formula & space group & system & functional & remark & result \\
\hline
PuTiBr₆ & C2/m, no. 12 & - & HSE06 & - & calculated minimum vertical gap between the valence and conduction bands 2.56 eV \\
Al2GeS & I-42d & - & AFQMC on cohesion (against r2SCAN) & - & AFQMC correction to E_coh 0.07 eV/atom \\
LiBi₃O₄Br₂ & Amm2, no. 38 & - & r2SCAN shifted to the HSE06 gap with spin–orbit coupling & - & RI (long-wavelength limit) 2.30; ε∞ 5.29; real part of the complex refractive index at 589 nm 2.42; birefringence in the long-wavelength limit 0.154; birefringence Δn at 589 nm 0.184; Vd 15 \\
TiVCo₂ & P4/mmm, no. 123 & - & r2SCAN & - & absorptive part of the interband relative permittivity at 0.5 eV 34; absorptive part of the interband relative permittivity at 0.75 eV 20; absorptive part of the interband relative permittivity at 1 eV 18; absorptive part of the interband relative permittivity at 1.25 eV 19; absorptive part of the interband relative permittivity at 1.5 eV 18; absorptive part of the interband relative permittivity at 2 eV 21 \\
C₆H₂₄N₄O₈ & P1̄, no. 2 & - & HSE06 & - & calculated minimum vertical gap between the valence and conduction bands 6.21 eV; calculated band gap in the presence of spin-orbit coupling 6.18 eV \\
NiSbP & P213 & - & r2SCAN & - & average Bader charge of Ni -0.04 e; average Bader charge of Sb 0.52 e; average Bader charge of P -0.47 e \\
Ru₃Ir₂Cu₂Al₃ & P1̄, no. 2 & neutral antisite Ru on the Ir sublattice, 30-site supercell, all Δμ = 0 relative to the elemental phases & PET-OMat-S (machine-learned potential) & - & defect formation enthalpy ΔHf 0.65 eV \\
BiHfTaO₆ & P3̄1c, no. 163 & - & r2SCAN & - & Bi 6s orbital occupancy per atom 1.8; occupied Bi 6s band centre relative to the VBM -8.66 eV; Bi 6p orbital occupancy per atom 1.1; occupied Bi 6p band centre relative to the VBM -4.68 eV; Hf 5d orbital occupancy per atom 1.7; occupied Hf 5d band centre relative to the VBM -4.19 eV \\
YBi₂FeO₆ & R3, no. 146 & 300 K & r2SCAN+U & - & κph 1.8 W/(m·K); κL (isotopically pure) 1.8 W/(m·K); polycrystalline lattice thermal conductivity (100 nm grain size) 1.6 W/(m·K); lattice thermal diffusivity 0.74 mm²/s; volumetric specific heat at constant volume 2.44 MJ/(m³ K); anharmonic phonon line width in % of frequency (heat-capacity-weighted average) 6.4 \\
rhombohedral Pd₂₀Te₇(101̄1) deposited on hexagonal AlN(101̄0) & - & - & r2SCAN+rVV10 with HSE06 band edges & this method failed a lab check: a barrier's change between two metals on one substrate & ΦBn 3.29 eV; ΦBp 2.36 eV \\
PtSe & P4₂/m, no. 84 & - & r2SCAN & - & bulk modulus divided by modulus of rigidity 3.28; longitudinal sound velocity 4.02 km/s; speed of sound (transverse waves) 1.87 km/s; average speed of sound 2.11 km/s; θD 232 K; theoretical minimum κL 0.59 W/(m·K) \\
Ag₂ScInO₄ & P3̄m1, no. 164 & Sc-site Zr, in equilibrium with the host's decomposition products & r2SCAN with HSE06 band edges & further charges may be stable & E_form (EF at midgap) 0.41 eV \\